[r2SCAN+rVV10 with HSE06 band edges] rhombohedral HgInAsSe [R3m], In-site vacancy (V_In), in the growth that favours it most: formation energy E_f of the defect with charge +1 for a Fermi level at the top of the valence band = 2.05 eV, formation energy E_f of the defect with charge 0 for a Fermi level at the top of the valence band = 2.25 eV, formation energy E_f of the defect with charge -1 for a Fermi level at the top of the valence band = 2.98 eV
[r2SCAN with HSE06 band edges] Cu2Ga2TeS3 [C2], Ga on Cu's site, in the growth that favours it most (remark: further charges may be stable): formation energy E_f of the defect with charge +2 for a Fermi level at the top of the valence band = -0.39 eV, formation energy E_f of the defect with charge 0 for a Fermi level at the top of the valence band = 1.61 eV, formation energy E_f of the defect with charge -1 for a Fermi level at the top of the valence band = 3.58 eV
[r2SCAN with HSE06 band edges] monoclinic Be2Si2As3P [C2], P-site vacancy (V_P), in the growth that favours it most: formation energy E_f of the defect with charge +1 for a Fermi level at the top of the valence band = 1.69 eV, formation energy E_f of the defect with charge 0 for a Fermi level at the top of the valence band = 2.63 eV, formation energy E_f of the defect with charge -1 for a Fermi level at the top of the valence band = 4.13 eV
[r2SCAN with HSE06 band edges] tetragonal BaAgSF [P4/nmm], S-on-F antisite (S_F), in the growth that favours it most (remark: further charges may be stable): formation energy E_f of the defect with charge -1 for a Fermi level at the top of the valence band = 3.33 eV
[r2SCAN+rVV10 with HSE06 band edges] cubic Mg3ZnSe4 [P-43m], Zn-site vacancy (V_Zn), in the growth that favours it most: formation energy E_f of the defect with charge +2 for a Fermi level at the top of the valence band = 1.29 eV, formation energy E_f of the defect with charge -1 for a Fermi level at the top of the valence band = 3.35 eV, formation energy E_f of the defect with charge -2 for a Fermi level at the top of the valence band = 5.18 eV
[r2SCAN+rVV10 with HSE06 band edges] hexagonal K6Na3GaSb4 [P6_3/mmc], Ga-site vacancy (V_Ga), in the growth that favours it most (remark: further charges may be stable): formation energy E_f of the defect with charge -3 for a Fermi level at the top of the valence band = 5.41 eV
[r2SCAN with HSE06 band edges] monoclinic YIn3S6 [P2_1/m], In-site vacancy (V_In), site 2e at 0.6 0.25 0.17, in the growth that favours it most (remark: further charges may be stable): formation energy E_f of the defect with charge +1 for a Fermi level at the top of the valence band = 0.61 eV, formation energy E_f of the defect with charge 0 for a Fermi level at the top of the valence band = 2.37 eV, formation energy E_f of the defect with charge -1 for a Fermi level at the top of the valence band = 2.68 eV, formation energy E_f of the defect with charge -3 for a Fermi level at the top of the valence band = 4.62 eV
[r2SCAN with HSE06 band edges] triclinic Sr2Sc2(B2O5)(BO3)2 [P-1], Li substitutional on Sr (Li_Sr), in the growth that favours it most (remark: further charges may be stable): formation energy E_f of the defect with charge 0 for a Fermi level at the top of the valence band = 2.01 eV, formation energy E_f of the defect with charge -1 for a Fermi level at the top of the valence band = 3.58 eV